InPt2La (space group R-3m) by r2SCAN -> R(450 nm) 45 %, R(550 nm) 48 %, R(633 nm) 51 %, R(650 nm) 53 %
AlCuSeS (space group Cc), (110) surface plane, top layer Cu, then Se, from the bulk band edges by r2SCAN -> surface EA 3.37 eV
AlBaSi5O2N7 (space group P1) by r2SCAN -> static dielectric constant 12.3
GaInBr3 (space group P2_1/c) by r2SCAN+rVV10 -> calculated minimum direct band gap 3.19 eV
Ru3Ta2 (space group P-1) by r2SCAN -> volumetric mass density 14.40 g cm⁻³, formation energy ΔE_cp relative to the most competing phases 100 meV atom⁻¹, cohesive energy E_c 7.29 eV atom⁻¹, total density of states (TDOS) at E_F 0.58 per eV per atom
ordered PbZr0.5Ti0.5O3 (space group I4mm), XPS O 1s signal, reference: IrO2, in space group 136 by r2SCAN -> E_B referred to the valence-band maximum (VBM) 528.01 eV, core-electron binding energy shift (ΔCEBE) -1.99 eV, initial-state contribution to the binding energy shift -2.95 eV, final-state contribution to the core-level shift 0.96 eV
CuAgO2 (space group C2/m), fluorine at the oxygen position by r2SCAN with HSE06 band edges -> unpaired electron number in the q = +1 state 0.00, unpaired electron number in the q = 0 state 1
Au2AgO4 (space group I4_1/a) by r2SCAN -> rms vibrational amplitude of silver along a single axis at T = 0 K 0.039 Å, rms vibrational amplitude of gold along a single axis at T = 0 K 0.028 Å, rms vibrational amplitude of oxygen along a single axis at T = 0 K 0.054 Å
Fe3WSi2 (space group P4/mmm) by r2SCAN -> bulk modulus K 226 GPa
Ti4Nb2C3S3 (space group C2/c) by r2SCAN -> stiffness matrix element C11 355 GPa, stiffness matrix element C12 98.7 GPa, stiffness matrix element C13 116 GPa, stiffness matrix element C22 354 GPa, stiffness matrix element C23 117 GPa, stiffness matrix element C33 366 GPa
Cu2Pt2Ni5 (space group C2/m) by r2SCAN -> NN Ni–Cu separation 2.48 Å, minimum Ni–Ni interatomic distance 2.50 Å, NN Ni–Pt separation 2.54 Å
VNbCu6Te8 (space group P-42m), gadolinium at the copper position, Wyckoff position 2g (0, 0, 0.25) by r2SCAN+rVV10 with HSE06 band edges (remark: further charges may be stable; 4f levels left out) -> (1+/2+) defect level below the bottom of the conduction band 1.22 eV